Calculated properties

crystal  space group  case  functional  result  observed
bismuth selenide  No. 11  -  WC  wavenumber of the lowest-lying optical phonon at the Brillouin zone centre (negative if imaginary) 35.28 cm-1  -
bismuth vanadate  No. 60  oxygen self-interstitial (Oᵢ), at the defect's most favorable μ limit  r2SCAN with HSE06 band edges  E_f(q = +2, E_F = E_VBM) 0.08 eV; E_f(q = +1, E_F = E_VBM) 1.20 eV; E_f(q = 0, E_F = E_VBM) 2.49 eV; E_f(q = -2, E_F = E_VBM) 6.09 eV  -
Cu₈Mg₄Ge₄NTe₁₅(310)  No. 8  -  r2SCAN  surface energy per unit area 0.39 J/m^2  -
barium rhodium fluoride BaRhF₅  No. 19  -  r2SCAN  linear pressure coefficient of E_g 22.5 meV/GPa; calculated change in band gap per unit volumetric strain -1.22 eV; calculated direct band gap deformation potential ∂E_g,dir/∂ln V -1.26 eV; incompressibility K 54.5 GPa  -
cobalt silicide Co₃Si  No. 221  -  r2SCAN  bulk modulus B 165 GPa  -
yttrium nickel aluminum boride YNi₃AlB  No. 191  -  r2SCAN  Im ε_inter at ħω = 0.5 eV 39; Im ε_inter at ħω = 0.75 eV 25; Im ε_inter at ħω = 1 eV 29; Im ε_inter at ħω = 1.25 eV 18; Im ε_inter at ħω = 1.5 eV 18; Im ε_inter at ħω = 2 eV 13  -
Cs₃EuP₂S₈  No. 4  -  r2SCAN+rVV10  S 3p electron count per atom (filled states) 4.7; occupied S 3p band center relative to the Fermi level -2.08 eV  -
Sr3BN3  P4/mmm  Be on B's site  r2SCAN with HSE06 band edges  (-/0) acceptor level above the valence band 0.03 eV; (-/0) acceptor level below the conduction band 1.30 eV  -
ZrTaS4  P2/m  -  r2SCAN+rVV10  electric field gradient (EFG) V_zz at zirconium nuclei -3.39 ×10²¹ V/m²; Zr quadrupolar asymmetry parameter η_Q 0.37; absolute value of eQV_zz/h at the zirconium nucleus 14.4 MHz; highest-frequency Zr NQR line 4.21 MHz; electric field gradient (EFG) V_zz at tantalum nuclei -12.8 ×10²¹ V/m²; Ta quadrupolar asymmetry parameter η_Q 0.49  -
CrCoNiGa  F-43m  -  r2SCAN  V/N 11.8 Å³/atom  -
intermetallic RbKZnPb  No. 38  -  r2SCAN shifted to the HSE06 gap  calculated onset–gap separation (E_onset − E_gap) 0.38 eV; direct optical absorption onset E_onset at 10 μm⁻¹ 1.50 eV; direct-transition absorption coefficient α(589 nm) 66 per μm; photovoltaic efficiency limit of a 0.5 μm film from direct optical transitions 8.5 %  -
vanadium oxytrifluoride  No. 14  -  r2SCAN+rVV10  hull distance 33 meV atom⁻¹; cohesive energy 4.95 eV atom⁻¹; D_calc 3.50 g cm⁻³  VOF3 (phase not stated): density 2.459 g/cm³ (293 K, pycnometry)
intermetallic Ca₄Pd₃Au  No. 25  -  r2SCAN  reflectivity (450 nm) 46 %; reflectivity (550 nm) 54 %; reflectivity (633 nm) 58 %; reflectivity (650 nm) 58 %  -
lithium nickel aluminum oxide LiNi₃AlO₅  No. 8  (201) face  r2SCAN  surface energy per unit area 1.16 J/m^2  -
intermetallic Hf₂Al  No. 194  -  r2SCAN  reflectivity (450 nm) 50 %; reflectivity (550 nm) 48 %; reflectivity (633 nm) 49 %; reflectivity (650 nm) 51 %  -
intermetallic Ru₃Co₂  No. 139  -  HSEsol  magnetization M 1.17 μ_B/atom  -